| crystal | space group | theory | result |
|---|---|---|---|
| InSc₂AlO₆ | R3 | DFT-PBEsol | unit cell volume (hexagonal axes) 329.9 Å³; number of atoms in the cell 30 |
| UGeN | Cmcm | DFT-PBE | cell volume V (Z = 4) 200.3 Å³ |
| CdZnHf₄O₁₀ | Amm2 | PET-OMat-S (machine-learned potential) | unit-cell volume 452.2 Å³; number of formula units Z 2 |
| La₈N₄S₃Se₃ | Pm | DFT-PBEsol | unit cell volume 438.8 Å³; number of formula units Z 1; volume per atom 24.38 Å³ |
| NiPtAg₂Co₄ | P4/mmm | PET-OMat-S (machine-learned potential) | unit cell volume 214.1 Å³; number of atoms in the cell 16 |
| Na₂BiAcF₈ | Pmmm | DFT-r2SCAN | cell volume V (12 atoms) 182.3 Å³ |
| Li₂TlSe₂ | I4/mmm | DFT-r2SCAN | volume of the unit cell 221.3 Å³; number of atoms in the cell 10 |
| HfGa26As27 | F-43m | DFT-r2SCAN | volume of the unit cell (216 atoms) 4968 Å³ |